First-principles data

Y2O2(SO4) in C2/c | r²SCAN shifted to the HSE06 gap | long-wavelength refractive index 1.84 | high-frequency dielectric constant 3.39 | index of refraction at 589 nm 1.86 | zero-frequency electronic birefringence Δn(0) 0.052 | birefringence (λ = 589 nm) 0.056 | V-number 60
Ba3Al10GeO20 in C2/m | r²SCAN shifted to the HSE06 gap | long-wavelength refractive index 1.70 | high-frequency dielectric constant 2.89 | index of refraction at 589 nm 1.72 | zero-frequency electronic birefringence Δn(0) 0.020 | birefringence (λ = 589 nm) 0.021 | V-number 65
Cs2Pb2Br5F in Amm2, orthorhombic | r²SCAN+rVV10 shifted to the HSE06 gap | long-wavelength refractive index 2.03 | high-frequency dielectric constant 4.10 | index of refraction at 589 nm 2.16 | zero-frequency electronic birefringence Δn(0) 0.222 | birefringence (λ = 589 nm) 0.320 | V-number 8.4
CsTl2AgCl4 in Cmcm, orthorhombic | r²SCAN+rVV10 shifted to the HSE06 gap | long-wavelength refractive index 1.91 | high-frequency dielectric constant 3.64 | index of refraction at 589 nm 1.97 | zero-frequency electronic birefringence Δn(0) 0.004 | birefringence (λ = 589 nm) 0.000 | V-number 21
Tl2HfSb2O6 in C2/m, monoclinic | r²SCAN+rVV10 shifted to the HSE06 gap | long-wavelength refractive index 2.41 | high-frequency dielectric constant 5.78 | index of refraction at 589 nm 2.60 | zero-frequency electronic birefringence Δn(0) 0.274 | birefringence (λ = 589 nm) 0.453 | E_onset (direct absorption, α = 1/μm) 1.92 eV
Cs3SrCr2Cl9 in C2, monoclinic | r²SCAN+U+rVV10 shifted to the HSE06 gap | long-wavelength refractive index 1.76 | high-frequency dielectric constant 3.11 | index of refraction at 589 nm 1.85 | zero-frequency electronic birefringence Δn(0) 0.031 | birefringence (λ = 589 nm) 0.080 | E_onset (direct absorption, α = 1/μm) 2.49 eV
Cs2PbGeCl6 in Fm-3m | r²SCAN shifted to the HSE06 gap + spin-orbit coupling | long-wavelength refractive index 2.16 | high-frequency dielectric constant 4.68 | index of refraction at 589 nm 2.39 | E_onset (direct absorption, α = 1/μm) 1.30 eV | theoretical absorption onset energy minus bandgap 0.14 eV | E_onset (direct absorption, α = 10/μm) 2.61 eV
ordered Na0.5Li0.5BeF3 in C2/c, monoclinic | r²SCAN shifted to the HSE06 gap | long-wavelength refractive index 1.32 | high-frequency dielectric constant 1.75 | index of refraction at 589 nm 1.33 | zero-frequency electronic birefringence Δn(0) 0.005 | birefringence (λ = 589 nm) 0.005 | V-number 140
ReTeS in F-43m, cubic | r²SCAN shifted to the HSE06 gap | long-wavelength refractive index 3.83 | high-frequency dielectric constant 14.7 | index of refraction at 589 nm 4.42 | E_onset (direct absorption, α = 1/μm) 1.18 eV | theoretical absorption onset energy minus bandgap 0.61 eV | E_onset (direct absorption, α = 10/μm) 1.65 eV
Li2MnRhO6 in C2, monoclinic | r²SCAN shifted to the HSE06 gap | long-wavelength refractive index 2.97 | high-frequency dielectric constant 8.81 | index of refraction at 589 nm 2.95 | zero-frequency electronic birefringence Δn(0) 0.621 | birefringence (λ = 589 nm) 1.077 | E_onset (direct absorption, α = 1/μm) 1.59 eV
NaTlPuCl6 in P-31c | r²SCAN+rVV10 shifted to the HSE06 gap | long-wavelength refractive index 1.85 | high-frequency dielectric constant 3.43 | index of refraction at 589 nm 1.99 | zero-frequency electronic birefringence Δn(0) 0.042 | birefringence (λ = 589 nm) 0.194 | E_onset (direct absorption, α = 1/μm) 2.00 eV
Rb2CdPaSe4 in P2/m, monoclinic | r²SCAN+rVV10 shifted to the HSE06 gap | long-wavelength refractive index 2.24 | high-frequency dielectric constant 5.00 | index of refraction at 589 nm 2.36 | zero-frequency electronic birefringence Δn(0) 0.134 | birefringence (λ = 589 nm) 0.187 | E_onset (direct absorption, α = 1/μm) 2.31 eV
PbYAgF6 in P-31c | r²SCAN shifted to the HSE06 gap | long-wavelength refractive index 1.58 | high-frequency dielectric constant 2.50 | index of refraction at 589 nm 1.60 | zero-frequency electronic birefringence Δn(0) 0.017 | birefringence (λ = 589 nm) 0.017 | V-number 50
ordered Na0.5Li0.5LuF4 in Cmcm, orthorhombic | r²SCAN shifted to the HSE06 gap | long-wavelength refractive index 1.48 | high-frequency dielectric constant 2.19 | index of refraction at 589 nm 1.49 | zero-frequency electronic birefringence Δn(0) 0.000 | birefringence (λ = 589 nm) 0.000 | V-number 110
AgGaCl4 in P-42c, tetragonal | r²SCAN+rVV10 shifted to the HSE06 gap | long-wavelength refractive index 1.73 | high-frequency dielectric constant 3.00 | index of refraction at 589 nm 1.76 | zero-frequency electronic birefringence Δn(0) 0.012 | birefringence (λ = 589 nm) 0.015 | V-number 39
C13H10ClFO3S2 in P-1 | r²SCAN+rVV10 shifted to the HSE06 gap | long-wavelength refractive index 1.88 | high-frequency dielectric constant 3.54 | index of refraction at 589 nm 1.97 | zero-frequency electronic birefringence Δn(0) 0.476 | birefringence (λ = 589 nm) 0.583 | V-number 12
ordered NaBr0.75Cl0.25 in Pm-3m, cubic | r²SCAN+rVV10 shifted to the HSE06 gap | long-wavelength refractive index 1.67 | high-frequency dielectric constant 2.77 | index of refraction at 589 nm 1.69 | V-number 39 | E_onset (direct absorption, α = 1/μm) 5.73 eV | theoretical absorption onset energy minus bandgap 0.01 eV
AuAlS2 in Pccm, orthorhombic | r²SCAN+rVV10 shifted to the HSE06 gap | long-wavelength refractive index 2.47 | high-frequency dielectric constant 6.12 | index of refraction at 589 nm 2.68 | zero-frequency electronic birefringence Δn(0) 0.368 | birefringence (λ = 589 nm) 0.626 | E_onset (direct absorption, α = 1/μm) 2.54 eV
elpasolite Rb2NaYF6 | r²SCAN shifted to the HSE06 gap | long-wavelength refractive index 1.44 | high-frequency dielectric constant 2.06 | index of refraction at 589 nm 1.44 | V-number 98 | E_onset (direct absorption, α = 1/μm) 9.00 eV | theoretical absorption onset energy minus bandgap 0.15 eV
Ac2ZnMnO6 in C2/m | r²SCAN+U shifted to the HSE06 gap | long-wavelength refractive index 2.28 | high-frequency dielectric constant 5.21 | index of refraction at 589 nm 2.38 | zero-frequency electronic birefringence Δn(0) 0.014 | birefringence (λ = 589 nm) 0.016 | V-number 17
Zn3WN4 in I-42m, tetragonal | r²SCAN shifted to the HSE06 gap | long-wavelength refractive index 2.49 | high-frequency dielectric constant 6.20 | index of refraction at 589 nm 2.60 | zero-frequency electronic birefringence Δn(0) 0.014 | birefringence (λ = 589 nm) 0.020 | V-number 18
CsRb2Tl3Br6 in C2/m | r²SCAN+rVV10 shifted to the HSE06 gap | long-wavelength refractive index 1.86 | high-frequency dielectric constant 3.47 | index of refraction at 589 nm 1.92 | zero-frequency electronic birefringence Δn(0) 0.015 | birefringence (λ = 589 nm) 0.017 | V-number 22
CsYMnS3 in Cmcm | r²SCAN+rVV10 shifted to the HSE06 gap | long-wavelength refractive index 2.15 | high-frequency dielectric constant 4.63 | index of refraction at 589 nm 2.25 | zero-frequency electronic birefringence Δn(0) 0.161 | birefringence (λ = 589 nm) 0.214 | V-number 14
KGdMnTe3 in Cmcm, orthorhombic | r²SCAN+rVV10 shifted to the HSE06 gap | long-wavelength refractive index 2.57 | high-frequency dielectric constant 6.60 | index of refraction at 589 nm 2.94 | zero-frequency electronic birefringence Δn(0) 0.205 | birefringence (λ = 589 nm) 0.419 | E_onset (direct absorption, α = 1/μm) 2.40 eV